DFT results

Co2AsTe2 [No. 194] by DFT (LDA) → density of states within about 0.2 eV of the Fermi energy 0.530 states/eV per atom